With PBEsol+DMFT, we obtain for Sr2Cu3O5 (space group Cmmm) an electronic specific heat coefficient of 10.68 mJ/(mol K²). Calculations on TiTa2NiAl8 (space group Fmmm) (80% unlike-species pairs, Fmmm ordering) with PBEsol+DMFT yield an electronic specific heat coefficient of 13.87 mJ/(mol K²). With PBEsol+DMFT, we obtain for Ta4CoSi (space group I422) an electronic specific heat coefficient of 15.678 mJ/(mol K²). Calculations on HgMoNi2 (space group P4/mmm) with PBEsol+DMFT yield an electronic specific heat coefficient of 8.620 mJ/(mol K²). With PBEsol+DMFT, we obtain for iron monoaluminide (FeAl) (space group R-3m) (remark: not the ground state) an electronic specific heat coefficient of 45.06 mJ/(mol K²). Calculations on Fe2Mn (space group Cmcm) with PBEsol+DMFT yield an electronic specific heat coefficient of 20.982 mJ/(mol K²). With PBEsol+DMFT, we obtain for TaNbGaC (space group Pm) an electronic specific heat coefficient of 3.528 mJ/(mol K²). With PBEsol+DMFT, we obtain for Pd2NiTe6 (space group P-31m) an electronic specific heat coefficient of 9.090 mJ/(mol K²). Calculations on Ni7Cu (space group Fm-3m) (on the lattice of Pd7Cu) with PBEsol+DMFT yield an electronic specific heat coefficient of 454.80 mJ/(mol K²). Calculations on ordered Ti2CS0.5Se0.5 (space group P-6m2) with PBEsol+DMFT yield an electronic specific heat coefficient of 2.468 mJ/(mol K²). With PBEsol+DMFT, we obtain for W2Co6Al3Cu (space group I4mm) an electronic specific heat coefficient of 21.29 mJ/(mol K²). With PBEsol+DMFT, we obtain for TiVGe (space group I4/mmm) (ε_[100] = -0.5%, uniaxial) an electronic specific heat coefficient of 4.896 mJ/(mol K²). With PBEsol+DMFT, we obtain for the ScNiCu (110) surface (space group I4mm) (4.5 Å thin film) an electronic specific heat coefficient of 2.070 mJ/(mol K²). Calculations on the PdAu3 (0001) surface (space group P63/mmc) (9.4 Å thin film) with PBEsol+DMFT yield an electronic specific heat coefficient of 2.252 mJ/(mol K²). With PBEsol+DMFT, we obtain for ZrCo2As2 (space group I4/mmm) an electronic specific heat coefficient of 32.305 mJ/(mol K²). With PBEsol+DMFT, we obtain for the (0001) surface of IrCo2Al4 (space group R-3m) (6.5 Å film) an electronic specific heat coefficient of 11.522 mJ/(mol K²). Calculations on Ni5AlSe2 (space group I4/mmm) (ε_biax = +1.5% in the (001) plane) with PBEsol+DMFT yield an electronic specific heat coefficient of 14.064 mJ/(mol K²). Calculations on RhIn (space group P63/mmc) (on the lattice of PdIn) with PBEsol+DMFT yield an electronic specific heat coefficient of 3.842 mJ/(mol K²). With PBEsol+DMFT, we obtain for Sr2Mo2CP2 (space group C2/m) (fixed Sr2Mn2CP2 cell) an electronic specific heat coefficient of 15.358 mJ/(mol K²). With PBEsol+DMFT, we obtain for Sc3Ni2Zn (space group P4/mmm) an electronic specific heat coefficient of 10.038 mJ/(mol K²). Calculations on VMo2O8 (space group C2/m) (fixed TaMo2O8 cell) with PBEsol+DMFT yield an electronic specific heat coefficient of 58.40 mJ/(mol K²). With PBEsol+DMFT, we obtain for CdRhCo2C (space group P4/mmm) an electronic specific heat coefficient of 34.495 mJ/(mol K²). Calculations on Co2PtSiGe (space group Amm2) (under an applied pressure of 6 GPa) with PBEsol+DMFT yield an electronic specific heat coefficient of 16.665 mJ/(mol K²). Calculations on the Sc2FePt (110) surface (space group P4/mmm) (4.5 Å thin film) with PBEsol+DMFT yield an electronic specific heat coefficient of 7.800 mJ/(mol K²). With PBEsol+DMFT, we obtain for Ni8AgAu (space group P2/m) an electronic specific heat coefficient of 258.2 mJ/(mol K²). With PBEsol+DMFT, we obtain for VNbWC3 (space group I4mm) an electronic specific heat coefficient of 7.812 mJ/(mol K²). With PBEsol+DMFT, we obtain for Ti6O (space group P-31m) (ε_biax = -3.6% in the (11-20) plane) an electronic specific heat coefficient of 16.870 mJ/(mol K²). Calculations on IrRh2S8 (space group P-1) with PBEsol+DMFT yield an electronic specific heat coefficient of 14.86 mJ/(mol K²). With PBEsol+DMFT, we obtain for CoNi4 (space group Immm) (fixed RuNi4 cell) an electronic specific heat coefficient of 141.90 mJ/(mol K²). Calculations on ScPd4ZnGa2 (space group P4/mmm) with PBEsol+DMFT yield an electronic specific heat coefficient of 8.024 mJ/(mol K²). With PBEsol+DMFT, we obtain for Ba3TcO6 (space group C2/m) an electronic specific heat coefficient of 38.29 mJ/(mol K²). With PBEsol+DMFT, we obtain for NiAuPb2 (space group P-3m1) an electronic specific heat coefficient of 6.216 mJ/(mol K²).